At the DFT (PBEsol) level, an orthorhombic TiNiSi(001) slab in Pnma, No. 62 (3.5 Å thick layer) shows a computed energy gap of 0.0 eV.
At the HSE06 hybrid DFT level, K2CoO3 in Cmcm, No. 63 shows a largest atomic magnetic moment of 2.97 Bohr magnetons, a magnetisation μ_0M of 0.00 T and a magnetic energy difference ΔE = E_other − E_FM (lowest-energy other order) of -263 meV per magnetic atom.
At the PBEsol on HSE06 bands with spin–orbit coupling level, cubic ZnSe (under an applied pressure of 0.5 GPa) shows an electron mobility averaged over all directions at room temperature of 808.6 cm²/Vs and a hole mobility μ_h at room temperature (averaged over directions) of 79.88 cm²/Vs. In experiments on ZnSe (F-43m) at ambient pressure, the hole mobility is 28 cm²/(V s) (298 K). In experiments on ZnSe (zincblende, F-43m) at ambient pressure, the electron mobility is 530 cm²/(V s) (298 K).
According to MACE-MPA-0 (machine-learned potential), RhPtAl2 in P4/mmm has a wavenumber of the lowest-lying optical phonon at the Brillouin zone centre (negative if imaginary) of 78.52 cm^-1.
According to r2SCAN meta-GGA, YO(OH) in Pmn21, No. 31 has a total magnetic moment per atom of 0.0 μB/atom.
At the DFT (PBE) level, K(NH3)BH4 in R3m, No. 160 shows a calculated density of 1.05 g cm⁻³, an E_hull (compound itself excluded from the hull) of 29 meV per atom and a cohesive energy of 3.17 eV/atom.
At the HSE06 hybrid DFT level, As2SO6 in P21212, No. 18 shows a computed energy gap of 5.8 eV.
According to r2SCAN meta-GGA, MnPt3Si in P4/nmm, No. 129 has a volume per atom of 15 Å^3/atom.
According to HSE06 hybrid DFT, Hg4O2BrF in Pc, No. 7 has a computed minimum direct band gap of 2.82 eV.
At the r2SCAN meta-GGA level, ZnCrSe2 in I-42d shows a formation energy from the elements of -0.6 eV/atom.
According to r2SCAN meta-GGA, MnV4O5 in C2/m (transition: Néel) has an energy of the disordered local moment (DLM) state above the ordered state of 116 meV per spin, a local magnetic moment size in the magnetically disordered state relative to the ordered state of 101 % and a pressure difference Δp (magnetically disordered minus ordered) of 2.6 GPa.
At the r²SCAN+rVV10 level, Cs3Tl5 in P4/mmm, No. 123 shows a calculated density of 6.62 g cm⁻³, an E_hull (compound itself excluded from the hull) of 71 meV per atom, a cohesive energy of 1.89 eV/atom and a density of states at the Fermi level of 0.31 per eV per atom.
According to G0W0@r²SCAN, SrCaZr2O6 in P42mc, No. 105 (start: r²SCAN) has a min. E_g^dir (G0W0, r2SCAN start) of 6.06 eV and a difference between the direct and fundamental band gaps (G0W0 from r2SCAN) of 0.05 eV.
At the DFT (PBEsol) level, CsCl-type LiAg shows a calculated density of 6.334 g cm⁻³, a ⟨d_NN⟩ of 2.694 angstrom, an a-axis length of 3.111 angstrom and a mean Li-site bond distance (CN = 8) of 2.694 angstrom. As measured, LiAg (Pm-3m) has a density of 5.99 g/cm³ (CsCl type) and a = 3.174 Å (cubic).
At the r2SCAN meta-GGA level, Ag2InGa in P4/mmm shows a formation energy from the elements of 0.1 eV/atom.
At the DFT (PBE) level, Ta2RuCu in I4/mmm, No. 139 shows a density of states within about 0.2 eV of the Fermi energy of 0.710 states/eV per atom and an average Fermi velocity of 4.726 10⁵ m/s.
According to optB86b-vdW, CaSb2S4 in R-3m has a formation energy from the elements of -0.8 eV/atom.
According to r²SCAN+D4, C2H5SBr in P21, No. 4 has a volume per atom of 13 Å^3/atom.
At the r2SCAN meta-GGA level, BaIn2Po4 in I422, No. 97 shows a calculated density of 6.95 g cm⁻³, an E_hull (compound itself excluded from the hull) of 11 meV per atom and a cohesive energy of 2.99 eV/atom.
According to DFT (PBE), Ta3Fe2Si3C in P63/mcm, No. 193 has a volume per atom of 13 Å^3/atom.
At the vdW-DF-cx level, NaYI4 in P2/m shows a formation energy from the elements of -1.4 eV/atom.
At the PET-OMat level, Dy2Ga2As in R-3m, No. 166 shows a thermal pressure coefficient at room temperature from a machine-learning potential of 2.57 MPa/K.
At the DFT (PBEsol) level, LaScTaNbO8 in P2, No. 3 (remark: doubtful) shows a hole effective mass m_h* harmonically averaged over directions of 1.616 m_e.
According to VASP (PBEsol with hybrid band edges), Si, doped with 10^16.9 cm⁻³ Zn and 10^16 cm⁻³ P, grown at 1100 °C with 10^−2 bar of hydrogen, annealed at 675 °C has a log₁₀ of the free-hole density n_h in cm⁻³ of 16.61 and a solute supersaturation Δμ of 0.0359 eV.